First-principles data

| crystal | symmetry | system | lab value | functional | surface ionization energy [eV] |
|---|---|---|---|---|---|
| Ca2Ge | Pnma | (100) surface, ending in Ca over Ca, from the bulk band edges | - | r²SCAN | 2.42 |
| AlSiP3(001) surface | Pnma | top layer 2 P, then P, from the bulk band edges | - | r²SCAN | 5.16 |
| CrMn2TeS2(011) surface | Ibam | - | - | r²SCAN | 5.20 |
| Ba4As2O(100) surface | I4mm | 12.6-Å-thick slab | - | SCAN+rVV10 | 2.30 |
| TlI | Cmcm | (010) surface, ending in Tl over I, from the bulk band edges | TlI (Cmcm): surface ionisation energy 5.6 eV (photoelectric emission) | r²SCAN+rVV10 | 5.29 |
| lead(II) oxide (PbO) | Pnma | sheet, 4L | - | LAK | 4.61 |
| gallium tantalate (GaTaO4) | Pbcn | (010) surface, 17.4-Å-thick slab | - | mBEEF | 7.33 |
| Bi2Mg2Ca(10-10) surface | P-3m1 | top layer half a plane of Ca, then MgBi, from the bulk band edges | - | HSE | 3.24 |
| LaBaNO(11-20) surface | R3m | 11.3-Å-thick slab | - | vdW-DF | 1.68 |
| skutterudite Co2Ge3S3 | R-3 | (01-12) surface, ending in Ge2S2 over Co2GeS, from the bulk band edges | - | HSE | 4.84 |
| CuHg2AlTe4 | Pmn21 | (100) surface, ending in Hg2Te2 over CuAlTe2, from the bulk band edges | - | HSE | 5.16 |
| NaKGeO3(100) surface | Pna21 | top layer Na (out of KNaGeO), then O, KGeO (out of KNaGeO), O, O and KNaGeO, from the bulk band edges | - | HSE | 5.51 |